Computed values

1. C16H28Mg3N2O24 [#2]: r2SCAN+rVV10 shifted to the HSE06 gap onset of direct absorption at 1 per μm 4.48 eV, calculated onset above band gap 0.00 eV, onset of direct absorption at 10 per μm 4.85 eV, direct absorption at 589 nm 0.00 per μm, efficiency of an ideal solar cell 0.5 μm thick by direct absorption 0.0 %
2. IrPtCu3Al5 [#99]: PBEsol density of states within about 0.2 eV of the Fermi level 0.362 states/eV per atom
3. Ba on top of In2AsP (110): r2SCAN interface energy -2.30 J/m²
4. CoPd2Pt2 [#10]: r2SCAN energy of formation -0.06 eV/atom
5. CaPd(BO3)2 [#148], conduction-band electrons: HSE06+SOC Seebeck coefficient at 600 K (doping 1e+18 per cm³) -815 μV/K, Seebeck coefficient at 600 K (doping 1e+19 per cm³) -617 μV/K, Seebeck coefficient at 600 K (doping 1e+20 per cm³) -418 μV/K, Seebeck coefficient at 600 K (doping 1e+21 per cm³) -221 μV/K
6. Nb3Cl8 [#164]: r2SCAN+rVV10 (remark: without LO-TO splitting) top optical phonon 405 cm-1
7. AgHgAlF6 [#163]: r2SCAN+SOC r2SCAN gap with the coupling 1.27 eV
8. Mg2Hg4Te5Se [#8]: PBEsol bulk modulus 41 GPa